DFT results

Calculations on aluminium sulphide in C2/m, #12 with r2SCAN-L yield a conventional cell volume of 372.0 Å³ and a number of formula units Z of 4.

Calculations on SrMgSn2O6 in R3 with HSE06 hybrid DFT yield a unit cell volume (hexagonal axes, 30 atoms) of 380.7 Å³.

Calculations on BaWSe3 in Pm-3m with r2SCAN-L yield a conventional cell volume (5 atoms) of 128.2 Å³.

Calculations on Na2Pb3S4 in C2/m, #12 with optB86b-vdW yield a volume of the conventional unit cell (18 atoms) of 495.2 Å³.

With r2SCAN meta-GGA, we obtain for MnCd in Pm-3m, #221 a unit cell volume (Z = 1) of 36.32 Å³.

With SevenNet-0 (machine-learned potential), we obtain for Sc2InN3 in Immm, #71 a volume of the conventional unit cell (12 atoms) of 143.5 Å³.

Calculations on LaYRu2Co2B4 in C222 with HSE06 hybrid DFT yield a volume of the conventional unit cell (20 atoms) of 277.2 Å³.

With r2SCAN+rVV10, we obtain for C11H13CrNO5S in P-1, #2 a conventional cell volume (64 atoms) of 643.8 Å³.

With DFT (PBEsol), we obtain for CrIn2Se4 in Imma a conventional cell volume (28 atoms) of 688.3 Å³ and a volume per atom of 24.58 Å³.

Calculations on Ag2Zn in C2/m, #12 with r2SCAN meta-GGA yield a conventional cell volume (Z = 4) of 193.7 Å³.

With PET-MAD-S 1.6 (machine-learned potential), we obtain for Y2ScInN4 in P4mm, #99 a cell volume of 107.4 Å³ and a number of formula units Z of 1.

Calculations on Sr3Bi8ZnO24 in P-31m, #162 with r2SCAN+rVV10 yield a unit cell volume of 537.8 Å³ and a number of atoms in the cell of 36.

Calculations on RbNa2I3 in P-3m1, #164 with DFT (PBE) yield a unit cell volume (Z = 1) of 240.4 Å³.

Calculations on Sc3CoZn in Fmmm with r2SCAN meta-GGA yield a unit-cell volume of 741.2 Å³ and a number of formula units Z of 8.

With r2SCAN meta-GGA, we obtain for Ti2SbP in R3m, #160 a unit-cell volume (hexagonal axes) of 216.7 Å³ and a number of atoms in the cell of 12.

Calculations on zinc-blende cadmium selenide in F-43m, #216 with DFT (PBEsol) yield a cell volume (8 atoms) of 225.0 Å³.

With r2SCAN+rVV10, we obtain for YFeB in P4/nmm a cell volume (Z = 2) of 94.38 Å³.

With PBE+D3(BJ), we obtain for WMoP2F2 in P-6m2, #187 a cell volume V of 87.62 Å³, a number of atoms in the cell of 6 and a volume per atom of 14.60 Å³.

With HSE06 hybrid DFT, we obtain for Cd4GeSiO8 in P2/m, #10 a cell volume (14 atoms) of 156.8 Å³.

With DFT-LDA, we obtain for Zn2ScIn3O8 in R-3m a unit cell volume (hexagonal axes, Z = 3) of 512.6 Å³.

With r2SCAN meta-GGA, we obtain for OsTc3N2 in P3m1, #156 a unit cell volume (Z = 1) of 66.96 Å³.

With DFT-LDA, we obtain for InScO3 in Cm, #8 a unit cell volume of 245.0 Å³ and a number of formula units Z of 4.

With PET-OMAD-S (machine-learned potential), we obtain for MgGa2 in R32, #155 a unit cell volume (hexagonal axes) of 330.1 Å³ and a number of formula units Z of 6.

With PET-MAD-S 1.6 (machine-learned potential), we obtain for Si2GeN4 in P21/m, #11 a conventional cell volume of 153.9 Å³ and a number of atoms in the cell of 14.